First-principles data

r2SCAN run on CuAl3 (P21/m) finished: mean distance between the copper site and the 12 closest atoms = 2.701 angstrom